First-principles data

Task: estimate the DFT-r2SCAN result for Rb2PuSi3O9 (P6_3/m).
Answer: local magnetic moment on Pu 3.56 μ_B

Task: estimate the DFT-r2SCAN result for MgPd6Ga5 (Cmmm).
Answer: CIELAB lightness L* 76, CIELAB red-green coordinate a* 10, colour coordinate b* 16 and CIELAB chroma 19